Calculated properties

## beta-strontium disilicide in I41/amd, #141
r²SCAN results
volume of the conventional unit cell (12 atoms): 273.2 Å³

## BOF in P63
r²SCAN+rVV10 results
volume of the unit cell (Z = 6): 172.8 Å³

## BaSrInAsO6 in F-43m
HSE results
conventional cell volume: 507.5 Å³
number of formula units Z: 4

## Hf3Ga2 in P4/mbm, #127
GGA-PBEsol results
unit cell volume: 188.7 Å³
number of atoms in the cell: 10

## AgVF8 in P-1, #2
r²SCAN+U results
unit cell volume (Z = 1): 130.4 Å³

## Pd2AuIn in P4/mmm, #123
r²SCAN results
volume of the unit cell: 66.45 Å³
number of atoms in the cell: 4
volume per atom: 16.61 Å³

## La4Cu3Ge in Pmm2, #25
r²SCAN results
conventional cell volume (Z = 1): 205.5 Å³

## LiH2OCl in Cmcm
WC results
unit-cell volume (40 atoms): 428.6 Å³

## KLiTaNbO6 in R3
GGA-PBEsol results
cell volume (hexagonal axes): 366.2 Å³
number of formula units Z: 3

## Mg3Zn3S2Se4 in Cm
HSE results
unit cell volume (Z = 2): 564.0 Å³
volume per atom: 23.50 Å³

## Ni5CoCu4Bi2 in Cm, #8
r²SCAN results
remark: doubtful: it relaxed to a cell whose proportions differ from the given one's by over 8%
cell volume (24 atoms): 319.5 Å³

## SrAl2S2Se2 in Cccm, #66
HSE12s results
volume of the unit cell (Z = 4): 709.9 Å³
volume per atom: 25.35 Å³

## Hf4Zr6AlVN12 in C2, #5
SevenNet-0 (machine-learned potential) results
unit-cell volume (Z = 2): 558.6 Å³

## Sc2YAlO6 in P-6m2, #187
r²SCAN results
unit cell volume (Z = 1): 122.8 Å³

## CuIn3As2Se2 in P-4m2, #115
r²SCAN results
cell volume V (8 atoms): 212.5 Å³
volume per atom: 26.57 Å³

## LiCdSb in F-43m, #216
DFT-LDA results
conventional cell volume: 277.6 Å³
number of formula units Z: 4